{"compound": "CaMnCoSi2", "space_group": "I-4m2", "method": "DFT (r2SCAN)", "energy above the convex hull [meV per atom]": 45, "cohesion energy [eV atom⁻¹]": 4.35, "DOS at E_F [per eV per atom]": 0.32, "γ_bare [mJ/(mol K²)]": 3.75, "theoretical density [g/cm^3]": 4.41}
{"compound": "SrAgPb₂Cl₈", "space_group": "P2/m", "method": "r2SCAN+rVV10", "energy above the convex hull [meV per atom]": 87, "cohesion energy [eV atom⁻¹]": 3.34, "DOS at E_F [per eV per atom]": 0.24, "γ_bare [mJ/(mol K²)]": 6.7, "theoretical density [g/cm^3]": 4.18, "spin-orbit-corrected formation energy per atom [eV atom⁻¹]": -1.471}
{"compound": "BaAuZn₁₁", "space_group": "C2/m", "method": "DFT (r2SCAN)", "energy above the convex hull [meV per atom]": 113, "cohesion energy [eV atom⁻¹]": 1.81, "DOS at E_F [per eV per atom]": 0.32, "γ_bare [mJ/(mol K²)]": 9.9, "theoretical density [g/cm^3]": 7.91, "spin-orbit-corrected formation energy per atom [eV atom⁻¹]": -0.152}
{"compound": "Ba₆PtAu₂P", "space_group": "R3", "method": "DFT (r2SCAN)", "energy above the convex hull [meV per atom]": 81, "cohesion energy [eV atom⁻¹]": 3.58, "DOS at E_F [per eV per atom]": 0.92, "γ_bare [mJ/(mol K²)]": 21.6, "theoretical density [g/cm^3]": 5.65, "spin-orbit-corrected formation energy per atom [eV atom⁻¹]": -0.751}
{"compound": "Sc₂CuGa₂", "space_group": "C2/m", "method": "DFT (r2SCAN)", "energy above the convex hull [meV per atom]": 13, "cohesion energy [eV atom⁻¹]": 4.12, "DOS at E_F [per eV per atom]": 0.49, "γ_bare [mJ/(mol K²)]": 5.75, "theoretical density [g/cm^3]": 5.46}
{"compound": "Ca₃Pd₉B₂Bi", "space_group": "P3̄m1", "method": "DFT (r2SCAN)", "energy above the convex hull [meV per atom]": 78, "cohesion energy [eV atom⁻¹]": 4.43, "DOS at E_F [per eV per atom]": 0.16, "γ_bare [mJ/(mol K²)]": 5.5, "theoretical density [g/cm^3]": 7.94, "spin-orbit-corrected formation energy per atom [eV atom⁻¹]": -0.562}
{"compound": "Co5Zn2GaB2", "space_group": "P4/mbm", "method": "DFT (r2SCAN)", "energy above the convex hull [meV per atom]": 68, "cohesion energy [eV atom⁻¹]": 4.29, "DOS at E_F [per eV per atom]": 0.39, "γ_bare [mJ/(mol K²)]": 9.1, "theoretical density [g/cm^3]": 8.49}
{"compound": "Y₅TaRu₆", "space_group": "Immm", "method": "DFT (r2SCAN)", "energy above the convex hull [meV per atom]": 17, "cohesion energy [eV atom⁻¹]": 5.88, "DOS at E_F [per eV per atom]": 0.50, "γ_bare [mJ/(mol K²)]": 14.2, "theoretical density [g/cm^3]": 9.07, "spin-orbit-corrected formation energy per atom [eV atom⁻¹]": -0.353}